DFT results

[r2SCAN+U] Na2Co2MnO6 (C2/m): magnetic moment on the manganese atom = 2.66 μ_B
[DFT (r2SCAN)] Nb2CrSi2 (P4/mbm): magnetic moment on the niobium atom = -0.19 μ_B, magnetic moment on the chromium atom = 2.76 μ_B
[r2SCAN+rVV10] TlAgUSe4 (P-1): magnetic moment on the uranium atom = 1.74 μ_B
[DFT (r2SCAN)] ScFeGa (Imma): magnetic moment on the scandium atom = -0.40 μ_B, magnetic moment on the iron atom = 2.49 μ_B, magnetic moment on the gallium atom = -0.04 μ_B
[DFT (r2SCAN)] Ti3PdO (I4/mcm): magnetic moment on the palladium atom = 0.09 μ_B
[DFT (r2SCAN)] K2BaOsO4 (I-4m2): magnetic moment on the osmium atom = 0.80 μ_B, magnetic moment on the oxygen atom = 0.14 μ_B
[r2SCAN+rVV10] Ba4AuS3 (Pmmm): magnetic moment on the gold atom = 0.04 μ_B
[DFT (r2SCAN)] FeNi2InN (P4/mmm): magnetic moment on the iron atom = 2.22 μ_B, magnetic moment on the indium atom = -0.05 μ_B, magnetic moment on the nitrogen atom = 0.04 μ_B
[DFT (r2SCAN)] MgNiRh4In2 (P4/mmm): magnetic moment on the nickel atom = 1.18 μ_B, magnetic moment on the rhodium atom = 0.35 μ_B
[DFT (r2SCAN)] KCu2F8 (I422): magnetic moment on the copper atom = 0.17 μ_B, magnetic moment on the fluorine atom = 0.08 μ_B
[r2SCAN+U] CaVF4 (I41md): magnetic moment on the vanadium atom = 2.28 μ_B
[DFT (r2SCAN)] Nb14FePt (P4/mmm): magnetic moment on the iron atom = 2.35 μ_B
[r2SCAN+U+rVV10] Rb3TiBr6 (P21/c): magnetic moment on the titanium atom = 0.89 μ_B